Simulation summary

compound, space group, case, theory, remark, result
Li2Nb2SeS3, P3m1, -, r2SCAN, -, calculated smallest direct gap 1.29 eV
C18H12O6Si, P-1, -, r2SCAN+rVV10, -, formation energy from the elements -0.30 eV per atom
amorphous Hf16.67Si16.67O66.67 (at.%), -, Hf_{Si}, HSE06, this method failed its lab check; a learned potential made the glass; the carrier often lies away from the defect, standard deviation of the (0/-1) charge transition level above the VBM across sites 0.22 eV
InGaAl2N4, "I-42m, tetragonal", +2.4% biaxial strain in the (001) plane, G0W0+BSE, -, BSE refractive index at 589 nm 2.379
CdPdF6, "R-3, rhombohedral", H_{i}, DD-RSH-CAM, -, ε(0/+) − Ev 4.13 eV; Ec − ε(0/+) 3.14 eV; ε(-/0) − Ev 4.96 eV; Ec − ε(-/0) 2.31 eV
CdHgZnSe3, "P3m1, trigonal", -, PBEsol, -, K0 55 GPa
Zr2Nb4C3As3, "C2/c, monoclinic", -, r2SCAN, -, cell volume per atom 15.0 Å³ per atom
hexagonal MnTe(11-20)/hexagonal CdSe(10-10), -, -, r2SCAN+rVV10 with HSE06 band edges, -, VBO (MnTe relative to CdSe) 1.24 eV; CBO (MnTe relative to CdSe) 0.847 eV
W2MoSe6, "P-6m2, hexagonal", "+1.5% biaxial strain in the (0001) plane, other dimensions held", rev-vdW-DF2, -, orientationally averaged effective hole mass (harmonic average) 0.924 m_0; total energy per atom referenced to zero strain 6.051 meV atom⁻¹; direction-averaged in-plane stress σip (positive for tension) 3.072 GPa
Na2HfSnTe4, "P2/m, monoclinic", -, r2SCAN+rVV10, -, position of the reflectivity dip 570 nm; reflectivity at the dip 30 %
Sr3Ag2Sn3, Cmcm, -, r2SCAN, -, average Bader volume of Sr 21.3 Å³; average Bader volume of Ag 28.2 Å³; average Bader volume of Sn 37.8 Å³
Sc6AuZn5, "Cmmm, orthorhombic", -, r2SCAN, -, second-order elastic constant C44 71.5 GPa; second-order elastic constant C55 73.1 GPa; second-order elastic constant C66 25.4 GPa